formula	symmetry	system	functional	result	expt.
HgSrO2	No. 166	at 600 K	r2SCAN	lattice component of thermal conductivity (κl) 5.7 W m⁻¹ K⁻¹; isotopically pure κph 5.7 W m⁻¹ K⁻¹; lattice thermal conductivity at a grain size of 100 nm 3.8 W m⁻¹ K⁻¹; phononic thermal diffusivity 2.9 mm²/s; constant-volume volumetric heat capacity ρc_v 1.96 MJ/(m³ K); Cv-weighted anharmonic phonon linewidth as % of frequency 5.2	-
Sr4SbAsO	I4mm	at 600 K	r²SCAN+rVV10	κL,a 1.1 W m⁻¹ K⁻¹; lattice thermal conductivity along the b axis 1.1 W m⁻¹ K⁻¹; lattice thermal conductivity along the c axis 0.84 W m⁻¹ K⁻¹	-
LaBiO2Te	I4mm	at 300 K	r2SCAN	κL,a 2.3 W m⁻¹ K⁻¹; lattice thermal conductivity along the b axis 2.3 W m⁻¹ K⁻¹; lattice thermal conductivity along the c axis 0.68 W m⁻¹ K⁻¹	-
In8PtO8	No. 225	at 600 K	r2SCAN	lattice component of thermal conductivity (κl) 5.6 W m⁻¹ K⁻¹; isotopically pure κph 5.6 W m⁻¹ K⁻¹; lattice thermal conductivity at a grain size of 100 nm 3.4 W m⁻¹ K⁻¹; phononic thermal diffusivity 2.2 mm²/s; constant-volume volumetric heat capacity ρc_v 2.49 MJ/(m³ K); Cv-weighted anharmonic phonon linewidth as % of frequency 4.1	-
CrZn2MgN4	No. 31	at 600 K	r2SCAN	κL,a 12 W m⁻¹ K⁻¹; lattice thermal conductivity along the b axis 10 W m⁻¹ K⁻¹; lattice thermal conductivity along the c axis 11 W m⁻¹ K⁻¹	-
CuVP2O8	No. 11	at 600 K	r2SCAN	lattice component of thermal conductivity (κl) 3.3 W m⁻¹ K⁻¹; isotopically pure κph 3.3 W m⁻¹ K⁻¹; lattice thermal conductivity at a grain size of 100 nm 2.7 W m⁻¹ K⁻¹; phononic thermal diffusivity 1.0 mm²/s; constant-volume volumetric heat capacity ρc_v 3.19 MJ/(m³ K); Cv-weighted anharmonic phonon linewidth as % of frequency 3.8	-
TaNSe	No. 166	at 300 K	r²SCAN+rVV10	lattice component of thermal conductivity (κl) 23 W m⁻¹ K⁻¹; isotopically pure κph 24 W m⁻¹ K⁻¹; lattice thermal conductivity at a grain size of 100 nm 12 W m⁻¹ K⁻¹; phononic thermal diffusivity 11 mm²/s; constant-volume volumetric heat capacity ρc_v 2.06 MJ/(m³ K); Cv-weighted anharmonic phonon linewidth as % of frequency 0.59	-
MgAl3SiO9B	No. 62	at 600 K	r2SCAN	κL,a 4.0 W m⁻¹ K⁻¹; lattice thermal conductivity along the b axis 7.3 W m⁻¹ K⁻¹; lattice thermal conductivity along the c axis 6.0 W m⁻¹ K⁻¹	-
AlInSb2	No. 160	at 300 K	r²SCAN+rVV10	κL,a 18 W m⁻¹ K⁻¹; lattice thermal conductivity along the b axis 18 W m⁻¹ K⁻¹; lattice thermal conductivity along the c axis 13 W m⁻¹ K⁻¹	-
Ho2O6S	No. 15	at 600 K	r2SCAN	lattice component of thermal conductivity (κl) 2.3 W m⁻¹ K⁻¹; isotopically pure κph 2.3 W m⁻¹ K⁻¹; lattice thermal conductivity at a grain size of 100 nm 2.0 W m⁻¹ K⁻¹; phononic thermal diffusivity 0.71 mm²/s; constant-volume volumetric heat capacity ρc_v 3.18 MJ/(m³ K); Cv-weighted anharmonic phonon linewidth as % of frequency 3.8	-
CoCaP2O7	No. 2	at 600 K	r²SCAN+U	lattice component of thermal conductivity (κl) 1.4 W m⁻¹ K⁻¹; isotopically pure κph 1.4 W m⁻¹ K⁻¹; lattice thermal conductivity at a grain size of 100 nm 1.4 W m⁻¹ K⁻¹; phononic thermal diffusivity 0.45 mm²/s; constant-volume volumetric heat capacity ρc_v 3.13 MJ/(m³ K); Cv-weighted anharmonic phonon linewidth as % of frequency 7.6	-
IrCuSiS4	No. 74	at 600 K	r2SCAN	κL,a 7.5 W m⁻¹ K⁻¹; lattice thermal conductivity along the b axis 8.3 W m⁻¹ K⁻¹; lattice thermal conductivity along the c axis 7.6 W m⁻¹ K⁻¹	-
Ni3Zn2O8	No. 186	at 600 K	r²SCAN+U	κL,a 7.9 W m⁻¹ K⁻¹; lattice thermal conductivity along the b axis 7.9 W m⁻¹ K⁻¹; lattice thermal conductivity along the c axis 4.3 W m⁻¹ K⁻¹	-
Ca4MgSe5	R-3m	at 600 K	r²SCAN+rVV10	κL,a 3.1 W m⁻¹ K⁻¹; lattice thermal conductivity along the b axis 3.1 W m⁻¹ K⁻¹; lattice thermal conductivity along the c axis 3.6 W m⁻¹ K⁻¹	-
LiScSiO4	Pnma	at 300 K	r2SCAN	κL,a 4.0 W m⁻¹ K⁻¹; lattice thermal conductivity along the b axis 5.5 W m⁻¹ K⁻¹; lattice thermal conductivity along the c axis 5.0 W m⁻¹ K⁻¹	-
ULa3O6Cl3	No. 176	at 300 K	r2SCAN	lattice component of thermal conductivity (κl) 1.6 W m⁻¹ K⁻¹; isotopically pure κph 1.7 W m⁻¹ K⁻¹; lattice thermal conductivity at a grain size of 100 nm 1.4 W m⁻¹ K⁻¹; phononic thermal diffusivity 0.79 mm²/s; constant-volume volumetric heat capacity ρc_v 2.08 MJ/(m³ K); Cv-weighted anharmonic phonon linewidth as % of frequency 2.9	-
Zr2NiS4	No. 8	at 300 K	r2SCAN	κL,a 7.7 W m⁻¹ K⁻¹; lattice thermal conductivity along the b axis 13 W m⁻¹ K⁻¹; lattice thermal conductivity along the c axis 10 W m⁻¹ K⁻¹	-
Ca3Sb2	No. 164	at 300 K	r²SCAN+rVV10	κL,a 1.9 W m⁻¹ K⁻¹; lattice thermal conductivity along the b axis 1.9 W m⁻¹ K⁻¹; lattice thermal conductivity along the c axis 2.5 W m⁻¹ K⁻¹	-
SnMgN2	No. 122	at 600 K	r2SCAN	κL,a 21 W m⁻¹ K⁻¹; lattice thermal conductivity along the b axis 21 W m⁻¹ K⁻¹; lattice thermal conductivity along the c axis 26 W m⁻¹ K⁻¹	-
W3Y2Ba6O18	No. 166	at 300 K	r2SCAN	κL,a 2.1 W m⁻¹ K⁻¹; lattice thermal conductivity along the b axis 2.1 W m⁻¹ K⁻¹; lattice thermal conductivity along the c axis 1.5 W m⁻¹ K⁻¹	-
PtMnSbO6	No. 15	at 600 K	r²SCAN+U	κL,a 6.9 W m⁻¹ K⁻¹; lattice thermal conductivity along the b axis 7.0 W m⁻¹ K⁻¹; lattice thermal conductivity along the c axis 3.6 W m⁻¹ K⁻¹	-
SnCo4S8	No. 216	at 300 K	r2SCAN	lattice component of thermal conductivity (κl) 14 W m⁻¹ K⁻¹; isotopically pure κph 14 W m⁻¹ K⁻¹; lattice thermal conductivity at a grain size of 100 nm 6.3 W m⁻¹ K⁻¹; phononic thermal diffusivity 6.7 mm²/s; constant-volume volumetric heat capacity ρc_v 2.02 MJ/(m³ K); Cv-weighted anharmonic phonon linewidth as % of frequency 0.51	-
MoCrSe2S2	No. 187	at 600 K	r²SCAN+rVV10	lattice component of thermal conductivity (κl) 20 W m⁻¹ K⁻¹; isotopically pure κph 22 W m⁻¹ K⁻¹; lattice thermal conductivity at a grain size of 100 nm 12 W m⁻¹ K⁻¹; phononic thermal diffusivity 9.7 mm²/s; constant-volume volumetric heat capacity ρc_v 2.11 MJ/(m³ K); Cv-weighted anharmonic phonon linewidth as % of frequency 0.93	-
ZnO	No. 160	at 300 K	r2SCAN	lattice component of thermal conductivity (κl) 41 W m⁻¹ K⁻¹; isotopically pure κph 45 W m⁻¹ K⁻¹; lattice thermal conductivity at a grain size of 100 nm 19 W m⁻¹ K⁻¹; phononic thermal diffusivity 14 mm²/s; constant-volume volumetric heat capacity ρc_v 2.81 MJ/(m³ K); Cv-weighted anharmonic phonon linewidth as % of frequency 0.74	ZnO (hexagonal, P63mc): thermal conductivity 54 W/(m K) (300 K, mean over crystal axes)